Simulation summary

crystal  symmetry  functional  convex hull distance ΔE_hull [meV per atom]  atomization energy per atom [eV atom⁻¹]  density of states at the Fermi level [per eV per atom]  unenhanced Sommerfeld coefficient γ [×10⁻⁴ k_B/K per atom]  ρ_calc [g/cm3]  net magnetic moment [μB per formula unit]
Am4Cm6O19  Cm  DFT-r2SCAN  18  6.11  0.33  0.95  11.47  58